Computed values

CdAs2 in I4122, -2% biaxial strain in the (001) plane | PET-MAD-S 1.6 (machine-learned potential) | energy relative to the unstrained cell 3.974 meV/atom | mean in-plane stress, positive in tension -1.244 GPa
ScGaAl<sub>2</sub>N<sub>4</sub> in Cmmm, #65, -0.75% uniaxial strain along [100] | TM | energy relative to the unstrained cell 0.712 meV/atom | uniaxial stress, positive in tension -3.025 GPa
BaCaSr<sub>4</sub>In<sub>2</sub>O<sub>2</sub> in I4/mmm, #139, +1.12% shear strain between [001] and [100] | MACE-MPA-0 (machine-learned potential) | energy relative to the unstrained cell 0.370 meV/atom | shear stress 0.369 GPa
Al<sub>2</sub>B<sub>3</sub>N<sub>5</sub> in I-4m2, #119, -1% biaxial strain in the (100) plane | r2SCAN | energy relative to the unstrained cell 3.918 meV/atom | mean in-plane stress, positive in tension -7.962 GPa
TaTi3C2Ge2 in Pmm2, +0.8% uniaxial strain along [001] | r2SCAN | energy relative to the unstrained cell 0.643 meV/atom | uniaxial stress, positive in tension 1.986 GPa
FeRu<sub>3</sub>Ga<sub>12</sub> in Amm2, #38, +2.4% biaxial strain in the (001) plane | PBEsol | energy relative to the unstrained cell 13.51 meV/atom | mean in-plane stress, positive in tension 5.154 GPa
O1-NiO<sub>2</sub> in P-3m1, #164, +1.5% shear strain between [11-20] and [0001] | LDA+U (remark: doubtful: it relaxed to a cell whose proportions differ from the given one's by over 8%) | energy relative to the unstrained cell 0.124 meV/atom | shear stress 0.315 GPa
Cd<sub>4</sub>Zn<sub>3</sub>S<sub>5</sub>Te<sub>2</sub> in R3m, #160, +1% biaxial strain in the (0001) plane, other dimensions held | PET-OMat-S+D3(BJ) (machine-learned potential) | energy relative to the unstrained cell 1.729 meV/atom | mean in-plane stress, positive in tension 1.081 GPa
NbCo<sub>2</sub> in P6<sub>3</sub>/mmc, #194, -1.5% uniaxial strain along [0001], other dimensions held | MACE-MPA-0 (machine-learned potential) | energy relative to the unstrained cell 2.478 meV/atom | uniaxial stress, positive in tension -4.218 GPa
Rh2O3(II)-type Ga<sub>2</sub>O<sub>3</sub>, -2% uniaxial strain along [001] | r2SCAN+rVV10 | energy relative to the unstrained cell 3.799 meV/atom | uniaxial stress, positive in tension -6.590 GPa
Ba<sub>2</sub>Bi<sub>2</sub>O<sub>5</sub> in Ima2, #46, -4.5% biaxial strain in the (001) plane, other dimensions held | PET-OMat-S (machine-learned potential) | energy relative to the unstrained cell 45.34 meV/atom | mean in-plane stress, positive in tension -8.652 GPa
COSe in R3m, +1.5% biaxial strain in the (10-10) plane | SevenNet-l3i5+D3(BJ) (machine-learned potential) | energy relative to the unstrained cell 0.449 meV/atom | mean in-plane stress, positive in tension 0.157 GPa
NbVRu<sub>4</sub>Zn<sub>2</sub> in P4/mmm, #123, +0.5% uniaxial strain along [110] | PET-OMAD-S (machine-learned potential) | energy relative to the unstrained cell 0.307 meV/atom | uniaxial stress, positive in tension 1.472 GPa
Sr<sub>2</sub>Ni<sub>2</sub>As<sub>2</sub>N in C2/m, #12, +1% uniaxial strain along [001] | SevenNet-l3i5 (machine-learned potential) | energy relative to the unstrained cell 0.324 meV/atom | uniaxial stress, positive in tension 0.523 GPa
PdCu<sub>8</sub> in I4/mmm, #139, +2.4% uniaxial strain along [001] | PET-OMAD-S (machine-learned potential) | energy relative to the unstrained cell 1.706 meV/atom | uniaxial stress, positive in tension 2.035 GPa
GeSi<sub>4</sub>C in Imm2, #44, +0.8% uniaxial strain along [010] | GFN1-xTB (tight binding) | energy relative to the unstrained cell 0.536 meV/atom | uniaxial stress, positive in tension 1.178 GPa
In<sub>3</sub>NAs<sub>2</sub> in P3m1, #156, -2% biaxial strain in the (10-10) plane | PET-MAD-S 1.6 (machine-learned potential) | energy relative to the unstrained cell 7.053 meV/atom | mean in-plane stress, positive in tension -2.430 GPa
YPd<sub>4</sub>Cu<sub>2</sub>Si in R-3m, #166, +1.5% biaxial strain in the (0001) plane | r2SCAN (remark: doubtful) | energy relative to the unstrained cell 4.625 meV/atom
MgZnPbSnS<sub>4</sub> in P2/m, #10, +2.4% uniaxial strain along [010], other dimensions held | r2SCAN | energy relative to the unstrained cell 3.674 meV/atom | uniaxial stress, positive in tension 2.241 GPa
RhCo3Al4 in P4/mmm, +2.25% uniaxial strain along [001], other dimensions held | r2SCAN (remark: doubtful) | energy relative to the unstrained cell 5.927 meV/atom
Ga2TeS in P-3m1, +2.25% shear strain between [1-100] and [0001] | rVV10 | energy relative to the unstrained cell 0.413 meV/atom | shear stress 0.218 GPa
PNO in Cc, #9, +2% biaxial strain in the (001) plane | LDA | energy relative to the unstrained cell 1.999 meV/atom | mean in-plane stress, positive in tension 1.349 GPa
In<sub>2</sub>Si<sub>2</sub>S<sub>3</sub>O<sub>3</sub> in P1, #1, +1% uniaxial strain along [001] | PBEsol | energy relative to the unstrained cell 0.449 meV/atom | uniaxial stress, positive in tension 0.845 GPa
MgSe in R3m, +3% uniaxial strain along [1-100], other dimensions held | revTPSS | energy relative to the unstrained cell 5.111 meV/atom | uniaxial stress, positive in tension 2.042 GPa
MgZnSe2 in R3m, +3% biaxial strain in the (0001) plane | r2SCAN | energy relative to the unstrained cell 14.12 meV/atom | mean in-plane stress, positive in tension 3.011 GPa
In<sub>2</sub>SnS in I-42d, #122, -0.75% biaxial strain in the (001) plane | PBEsol | energy relative to the unstrained cell 0.517 meV/atom | mean in-plane stress, positive in tension -0.365 GPa
BaCaAg<sub>2</sub>As<sub>2</sub> in P-3m1, #164, +2% biaxial strain in the (11-20) plane | r2SCAN+SOC | energy relative to the unstrained cell 6.170 meV/atom | mean in-plane stress, positive in tension 1.914 GPa
BiOI, freestanding sheet, +1.5% biaxial strain in its plane | SevenNet-0 (machine-learned potential) | energy relative to the unstrained cell 3.661 meV/atom | mean in-plane stress, positive in tension 1.406 N/m
Sr3Sc2O6 in I4/mmm, -2.4% biaxial strain in the (001) plane | r2SCAN (remark: doubtful: two programs disagree under PBEsol) | energy relative to the unstrained cell 13.65 meV/atom
tellurantimony (Sb<sub>2</sub>Te<sub>3</sub>), +3.38% shear strain between [1-100] and [0001] | PET-MAD-S 1.6+D3(BJ) (machine-learned potential) | energy relative to the unstrained cell 2.184 meV/atom | shear stress 0.582 GPa
Ga<sub>4</sub>In<sub>2</sub>PSb<sub>5</sub> in P3m1, #156, -2.4% biaxial strain in the (11-20) plane | MACE-MPA-0 (machine-learned potential) | energy relative to the unstrained cell 10.38 meV/atom | mean in-plane stress, positive in tension -2.328 GPa
moissanite-6H (SiC), +0.75% shear strain between [1-100] and [11-20] | PET-OMAD-S (machine-learned potential) | energy relative to the unstrained cell 0.313 meV/atom | shear stress 1.312 GPa